Computed values

compound & space group & method & result \\
\hline
rock-salt CsCl & Fm-3m & r2SCAN+rVV10 & mean phonon frequency (Cs) 55 cm-1; mean phonon frequency (Cl) 109 cm-1 \\
ZrGa$_2$Al & P4/mmm & r²SCAN & unscreened plasma energy of free electrons 7.23 eV; least unscreened plasma energy over polarisations 6.94 eV; lowest plasmon 15.44 eV; plasmonic quality −ε1/ε2 at 633 nm 0.30; sunlight absorbed by an opaque piece 33 %; daylight through a 10 nm film 27 % \\